First-principles data

- La2Pt2InSnGe2 (space group Pmmn): r2SCAN total spin moment 0.00 μB per formula unit
- manganese gallium nitride (Mn2GaN) (space group C2/m): r2SCAN net moment 0.00 μB/formula unit
- RbMoBr6 (space group R-3m): HSEsol total spin moment 1.00 μB/formula unit
- RuFe8 (space group I4/mmm): PBEsol (remark: doubtful; another spin order may be lower) magnetic moment 0.81 μB/formula unit
- magnesium scandium iodide (MgSc2I6) (space group C2/m): r2SCAN+rVV10 magnetic moment 0.00 μB/formula unit
- barium mercury telluride (BaHg5Te) (space group P4/nmm): r2SCAN+rVV10 total magnetic moment 0.00 μB/formula unit
- HfTa3N6 (space group Ia-3): r2SCAN net magnetic moment 0.00 μB per formula unit
- calcium cobalt silicide (Ca2Co12Si7) (space group P-6): r2SCAN total spin moment 0.00 μB per formula unit